formula; symmetry; method; remark; total spin moment [μB per formula unit]
Fe2 Ge1 Sb1 Zr2; I-42d; PBEsol; another spin order may be lower; 2.97
Al2 B2 Li1; P3m1; PBE; -; 0.00
TaW2B4; Immm; r2SCAN; -; 0.00
V2Fe5Pt; C222; SCAN+rVV10; "doubtful; another spin order may be lower"; 9.09
Cs2 O3 Sn2; Pnma; r2SCAN+rVV10; -; 0.00
CsMn2PO; I4mm; r2SCAN+rVV10; -; 0.00
Co1 Pd1 Pt2; R-3m; PBEsol; -; 2.99
W4MnSi2; P21/m; r2SCAN; -; 0.00
CaO; Pm-3m; r2SCAN+rVV10; -; 0.00
orthorhombic AgInS2; -; r2SCAN; -; 0.00
Au1 Cr1 Na4 O5; Cmcm; PBE+U; another spin order may be lower; 3.00
Li2 Ni23 O24; R-3m; r2SCAN+U; -; 2.00
Fe1 O12 Pu3 Rb2; C2/m; r2SCAN; -; 10.00
Ga1 O4 Pd2 V1; R-3m; r2SCAN; -; 0.00
I2 Pb1; Pa-3; r2SCAN+rVV10; -; 0.00
Eu1 Ge3 Ni1; I4mm; r2SCAN; other calculations of this phase find no net moment; 6.76
Ga1 Mn2 V1; P4/mmm; r2SCAN; doubtful; 4.01
O9 Ta7 V2; P4/mmm; PBE; -; 1.43
Al3 Fe1 Mn2; P4/mmm; PBEsol; -; 4.16
Lu16 N1 O55 P1 Zr15; Pm; r2SCAN; -; 0.00
Al4 Bi2 Ge2 Mn13 O28; C2/m; r2SCAN+U; the magnetic order is undecided; 5.00
NbCrPb; P-62m; PBEsol; another spin order may be lower; 2.02
FeCoPd4; P4/mmm; r2SCAN; -; 6.57
Al2 Ca1 Zn2; I4/mmm; r2SCAN+rVV10; -; 0.00
H6 Th2 Y1; Immm; r2SCAN; -; 0.00
Fe1 Mn1 Ni6; P4/mmm; SCAN; -; 11.07
Sr2ZnGe2O7; P-421m; r2SCAN; -; 0.00
Hf1 O6 Ta1 V1; P42nm; WC; other calculations of this phase find no net moment; 2.00
Sr4Mn9O17; C2; PBE+U; another spin order may be lower; 36.99
Ge1 Li2 Se4 Zn1; I-4; r2SCAN+rVV10; -; 0.00
Hf2 O8 Ti1 W1; Immm; PBEsol; another spin order may be lower; 1.93
Hf1 N2 Zn1; P3m1; PBEsol; -; 0.00